Calculated properties

| compound | space group | case | theory | remark | result | experimental value |
|---|---|---|---|---|---|---|
| t-ZrO$_{2}$(101)/InN(0001)A | - | - | r2SCAN+rVV10 | - | interfacial work of separation 1.87 J/m^2; smallest cross-interface atomic separation 1.90 Å; interfacial dipole -0.0514 eV | - |
| La$_{2}$Se$_{3}$ | P2$_{1}$/m, monoclinic | - | r2SCAN+rVV10 shifted to the HSE06 gap | - | calculated E$_{onset}$ − E$_{g}$ 0.57 eV; direct absorption onset at α = 10 μm⁻¹ 2.95 eV; direct-transition absorption coefficient α(589 nm) 1.2 per μm; photovoltaic efficiency limit of a 0.5 μm film from direct optical transitions 15.2 % | - |
| YSb3 | Pmm2 | - | r2SCAN+rVV10 | - | formation energy -0.60 eV per atom | - |
| Ca$_{2}$RuPdN | P4/mmm, tetragonal | - | r²SCAN | - | modulus of the ruthenium nuclear quadrupole coupling e²Qq/h 211 MHz; Ru NQR frequency ν$_{NQR}$ (highest line) 63.4 MHz; V$_{zz}$(N) -4.69 ×10²¹ V/m²; η of the EFG at N 0.00; modulus of the nitrogen nuclear quadrupole coupling e²Qq/h 2.32 MHz; N NQR frequency ν$_{NQR}$ (highest line) 1.74 MHz | - |
| BaO$_{3}$ | Aea2, orthorhombic | - | r²SCAN | - | electron polaron coupling constant α 5.95; hole Fröhlich parameter α$_{h}$ 8.27; mean energy of the longitudinal polar phonons 30 meV | - |
| Ca$_{2}$CuZn$_{2}$As$_{3}$ | P6$_{3}$/mmc, hexagonal | absolute temperature 300 K | r²SCAN | - | frequency at 50% cumulative lattice thermal conductivity 54 cm-1; frequency at 90% cumulative lattice thermal conductivity 115 cm-1 | - |
| Ti$_{3}$SiN$_{2}$(10$\bar{1}$0) surface | P6$_{3}$/mmc, hexagonal | - | the study of adsorption in HSE06 (starting from r2SCAN's structures) | - | hydrogen adsorption energy calculated with the HSE06 hybrid functional -0.23 eV; energy of adsorption of OH from the Heyd–Scuseria–Ernzerhof (HSE06) functional -1.224 eV; atomic hydrogen adsorption energy minus OH adsorption energy with the HSE06 hybrid functional 0.99 eV | - |
| LiNdP$_{4}$N$_{8}$ | Pnma, orthorhombic | - | r²SCAN | 4f levels left out | hull distance 0.0 meV per atom; volumetric mass density 4.08 g/cm^3 | - |
| ZrMo$_{2}$O$_{8}$ | C2/m, monoclinic | +1.6% [001] uniaxial strain | r2SCAN+D3(BJ) | - | longest O–X distance (X = first-shell neighbor) 1.794 Å; mean ε$_{trans}$ -0.106 % | - |
| C$_{24}$H$_{37}$AuCl$_{4}$O$_{10}$ | P$\bar{1}$, triclinic | - | r2SCAN+rVV10 | - | hull distance 211 meV per atom; cohesive energy 4.42 eV per atom; volumetric mass density 1.95 g/cm^3; ΔH$_{f}$ (incl. SOC) -0.359 eV per atom | - |
| Mn$_{2}$VSe$_{6}$ | C2/m, monoclinic | absolute temperature 600 K | r2SCAN+rVV10 | metallic, and in good metals electrons carry most of the heat; the lattice part leaves out scattering by electrons, so may be too high | phonon thermal conductivity along the a axis 1.6 W/mK; LTC along the b-axis 3.8 W/mK; c-axis phonon thermal conductivity k$_{ph}$ 1.4 W/mK | - |
| Cr$_{5}$S$_{8}$(20$\bar{1}$) surface | C2/m, monoclinic | half a plane of Cr termination above 3 S | r²SCAN | - | surface formation energy 0.64 J/m^2 | - |
| Tm15H4O15F11 | P3m1 | - | r²SCAN | - | atomic volume 12.2 A^3/atom | - |
| Si$_{5}$C | Cm, monoclinic | - | r²SCAN | - | DOS near E$_{F}$ (about ±0.4 eV) 0.087 states/eV per atom | - |
| Sr$_{2}$YTaO$_{6}$ | I4/m, tetragonal | p-type carriers | HSE06+SOC | - | (S²σ/τ)_max at room temperature 46 ×10¹⁰ W/(m K² s); (S²σ/τ)_max at T = 600 K 55 ×10¹⁰ W/(m K² s); (S²σ/τ)_max at T = 900 K 62 ×10¹⁰ W/(m K² s) | - |
| W$_{2}$AlSi$_{3}$ | P4mm, tetragonal | - | r²SCAN | - | shear modulus 159 GPa; elastic modulus 384 GPa | - |
| Cu$_{2}$SO$_{4}$ | Fddd, orthorhombic | p-type carriers | HSE06+SOC | - | thermopower at 600 K for a doping level of 1e+18 cm⁻³ 794 uV/K; thermopower at 600 K for a doping level of 1e+19 cm⁻³ 596 uV/K; thermopower at 600 K for a doping level of 1e+20 cm⁻³ 397 uV/K; thermopower at 600 K for a doping level of 1e+21 cm⁻³ 200 uV/K | - |
| BaAu$_{2}$ | P6/mmm, hexagonal | - | HSE06 | - | calculated band gap 0.00 eV | - |
| Zr6Zn23As | Fm-3m | - | r²SCAN | - | bulk modulus B 115 GPa | - |
| ordered CdSiAs$_{0.5}$P$_{1.5}$ | C2, monoclinic | P vacancy, Wyckoff site 4c, atomic coordinates 0.25, 0.24, 0.3 | r2SCAN with HSE06 band edges | further charges may be stable | spectral width of the emission at room temperature (h⁺ capture, initial q = -1) 0.22 eV | - |
| TiV$_{3}$O$_{9}$ | Cc, monoclinic | - | r2SCAN+U and HSE06 | - | low-frequency dielectric constant 27.7 | - |
| full-Heusler TaFe$_{2}$Ga | - | - | MACE-MPA-0 (machine-learned potential) | - | formation energy -0.27 eV per atom | - |
| Pt3In4 | Cmmm | - | r²SCAN | - | DOS near E$_{F}$ (about ±0.2 eV) 0.228 states/eV per atom | - |
| AgCd$_{2}$InS$_{4}$ | Cm, monoclinic | - | r2SCAN+rVV10 | - | calculated min. direct gap 0.57 eV | - |
| CrNi$_{2}$Rh$_{5}$ | I4/mmm, tetragonal | - | r²SCAN | metallic, and in good metals electrons carry most of the heat | B/G ratio 1.81; longitudinal sound velocity 6.06 km s⁻¹; transverse elastic wave velocity v$_{t}$ 3.42 km s⁻¹; v$_{m}$ 3.80 km s⁻¹; T$_{Debye}$ 482 K; κ$_{L}$,min 1.3 W/mK | - |
| NbSe$_{5}$(010) surface | Cmcm, orthorhombic | - | r2SCAN+rVV10 | - | work function 4.44 eV | - |
| K$_{2}$CdTl$_{3}$ | Cm, monoclinic | - | r²SCAN | - | Cd 4d projected DOS at the Fermi level (states/eV per Cd atom) 0.007; Tl 6s projected DOS at the Fermi level (states/eV per Tl atom) 0.019; Tl 6p projected DOS at the Fermi level (states/eV per Tl atom) 0.61 | - |
| HgBeSe$_{2}$ | I$\bar{4}$2d, tetragonal | - | r2SCAN+SOC | - | electrical conductivity per relaxation time σ/τ of the undoped material at 900 K 0.0016 ×10¹⁸ per Ω m s | - |
| InAs | P4$_{2}$/mnm, tetragonal | - | r2SCAN+rVV10 | - | density of states effective mass for electrons 0.024 m₀; N$_{c}$ at room temperature 9.4e+16 cm^-3; energy difference between the first and second conduction bands 1.24 eV; effective mass of a hole (m*$_{h}$) 0.60 m₀; m$_{dh}$* 1.3 m₀; effective valence band density of states (300 K) 3.7e+19 cm^-3 | InAs (zincblende, F-43m): hole mass = 0.41 m_e (300 K) |
| Ca$_{2}$LaBiO$_{6}$ | R$\bar{3}$, rhombohedral | - | r2SCAN shifted to the HSE06 gap | - | n$_{∞}$ 1.97; electronic contribution to the dielectric constant 3.89; refractive index at 589 nm 2.03; long-wavelength birefringence 0.014; birefringence (λ = 589 nm) 0.012; Abbe number 23 | - |
| amorphous 46.2Al$_{2}$O$_{3}$·48.5ZrO$_{2}$·5.3Nb$_{2}$O$_{5}$ | - | - | r2SCAN+rVV10 | a learned potential made the glass | harmonic specific heat at 100 K 0.191 J/(g K); harmonic specific heat at 150 K 0.321 J/(g K); harmonic specific heat at 200 K 0.433 J/(g K); harmonic specific heat at 250 K 0.521 J/(g K); harmonic specific heat at room temperature 0.588 J/(g K); harmonic specific heat at 400 K 0.678 J/(g K) | - |
| K$_{3}$CmSi$_{2}$O$_{7}$ | P6$_{3}$/mmc, hexagonal | - | r²SCAN | - | calculated min. direct gap 3.24 eV | - |